Simulation summary

crystal; space group; method; result
MgMnHfSe4; Imma; r2SCAN; "one-dimensional rms displacement of Mg atoms at 0 K 0.060 Å; one-dimensional rms displacement of Mn atoms at 0 K 0.056 Å; one-dimensional rms displacement of Hf atoms at 0 K 0.037 Å; one-dimensional rms displacement of Se atoms at 0 K 0.044 Å"
Fr3NpCl6; C2/m; r²SCAN+rVV10; "distance to the convex hull 20 meV per atom; mass density 4.70 g/cm³; ΔEf with SOC -2.338 eV atom⁻¹"